r2SCAN predicts that ZrMoN (space group No. 129) has a net moment of 0.00 μB/formula unit.
r2SCAN+rVV10 predicts that CuTe₂Cl (space group No. 54) has a magnetic moment of 0.00 μB/formula unit.
r2SCAN predicts that Ti₄Au₄N₃ (space group No. 123) (remark: the magnetic order is undecided) has a magnetic moment per formula unit of 0.00 μB.
r2SCAN predicts that BeHfSiO₅ (space group No. 1) has a net moment of 0.00 μB/formula unit.
r2SCAN gives Ba₃SrB₈S₁₆ (space group No. 16) a net moment per formula unit of 0.00 μB.
r2SCAN+U predicts that iron(III) tellurite (space group No. 176) has a magnetic moment of 0.00 μB/formula unit.
r2SCAN predicts that ScMnCo₄Al₂ (space group No. 123) has a total spin moment of 0.00 μB per formula unit.
r2SCAN gives NiFe (space group No. 166) a net magnetic moment of 3.47 μB/formula unit.
r2SCAN gives SrSiO3 (space group P-1) a net moment per formula unit of 0.00 μB.
MS0 gives nickel monoxide (space group No. 166) a magnetic moment per formula unit of 0.00 μB.
r2SCAN+rVV10 predicts that CsPd₄Bi₅ (space group No. 187) has a M_tot of 0.00 μB per formula unit.
r2SCAN+rVV10 gives K3PaCl7 (space group Cm) a total spin moment of 1.00 μB per formula unit.